At the rev-vdW-DF2 level, Bi4 La1 Lu3 O4 S8 [I4mm] shows a volume of the conventional unit cell (40 atoms) of 859.7 Å³ and a volume per atom of 21.49 Å³.